DFT results

DD-RSH-CAM run on TbTaO4 [C2/c, No. 15], Ta_{Tb} center (remark: 4f levels left out) finished: (2+/+) double donor level above the valence band = 4.42 eV, (2+/+) double donor level below the conduction band = 2.55 eV, (+/0) donor level above the valence band = 5.60 eV, (+/0) donor level below the conduction band = 1.37 eV
r2SCAN with HSE06 band edges run on LaAs2P3 [P2_1/m, No. 11], V_{P} center, at (0.28, 0.25, 0.93) on a 2e lattice site finished: (0/-) acceptor level above the valence band = 0.02 eV, (0/-) acceptor level below the conduction band = 0.07 eV
HSE run on Si, (V_{Si} + V_{Si}) complex (remark: at or just beyond a band edge in HSE06) finished: (2+/+) double donor level above the valence band = -0.07 eV, (2+/+) double donor level below the conduction band = 1.22 eV
r2SCAN with HSE06 band edges run on Y(SeO3)F [P21/m], Cl on O's site, site 2e at 0.08 0.25 0.48 finished: (+/0) donor level above the valence band = 2.25 eV, (+/0) donor level below the conduction band = 3.25 eV, (0/-) acceptor level above the valence band = 3.17 eV, (0/-) acceptor level below the conduction band = 2.32 eV
r2SCAN+rVV10 with HSE06 band edges run on MgZnTe2 [P-4m2], F on Te's site finished: (+/-) transition level above the valence band = 1.74 eV, (+/-) transition level below the conduction band = 0.80 eV
r2SCAN with HSE06 band edges run on Ca2Mg(PO4)2·2H2O [P-1], F on O's site, site 2i at 0.07 0.95 0.28 finished: (+/-) transition level above the valence band = 4.39 eV, (+/-) transition level below the conduction band = 3.09 eV
r2SCAN with HSE06 band edges run on Cd4ZnS5 [R3m, No. 160], V_{Zn} center (remark: further charges may be stable) finished: (2+/0) transition level above the valence band = 0.66 eV, (2+/0) transition level below the conduction band = 1.54 eV, (-/2-) double acceptor level above the valence band = 1.19 eV, (-/2-) double acceptor level below the conduction band = 1.01 eV
r2SCAN with HSE06 band edges run on CdP2 [Pna2_1, No. 33], V_{P} center, Wyckoff position 4a (0.01, 0.73, 0.15) finished: (+/0) donor level above the valence band = 0.93 eV, (+/0) donor level below the conduction band = 1.19 eV, (0/-) acceptor level above the valence band = 1.08 eV, (0/-) acceptor level below the conduction band = 1.03 eV, (-/2-) double acceptor level above the valence band = 1.90 eV, (-/2-) double acceptor level below the conduction band = 0.21 eV